BaGaSiH (P3m1)
functional: derived from G₀W₀@r²SCAN (with r²SCAN's spin-orbit coupling added)
calculated abs(Eg(G0W0+SOC) − 1.7 eV): 0.63 eV